Task: estimate the r2SCAN shifted to the HSE06 gap result for Ca₃Ce₂TiAs₆ (C2/m).
Answer: n∞ 4.00, high-frequency relative permittivity 16.0, index of refraction n for 589 nm light 3.11, double refraction at long wavelengths 0.553, 589 nm birefringence 0.040 and absorption threshold for vertical transitions at α = 1 μm⁻¹ 1.16 eV

Q: What does r2SCAN + spin-orbit coupling give for BaBi₂O₅ (Cmcm) (remark: The undoped crystal's own electrons and holes change the coefficient by 10 μV/K or more up to 10²⁰ per cm³ at 300 K, up to 10²¹ at 600 K and up to 10²¹ at 900 K, and the second set's often at heavier doping and lower temperature too. Those values, of which some even have their sign reversed, hang on the overlap, and on giving electrons and holes the same relaxation time. r2SCAN can close a real gap. HSE06 gives these bands no gap)?
A: The ni at room temperature is 3.4e+19 cm^-3, the ni at 600 K is 1.1e+20 cm^-3 and the ni at 900 K is 2.4e+20 cm^-3.

Q: What does HSE06 give for cubic Hf₃N₄ (I4̄3d) (+3% [110] uniaxial strain, lateral dimensions fixed)?
A: The lowest ω_opt(Γ) (< 0 if imaginary) is 83.86 cm⁻¹.

Q: What does r2SCAN give for CaPdSiN (P4/nmm)?
A: The volume per atom is 15.7 Å^3/atom.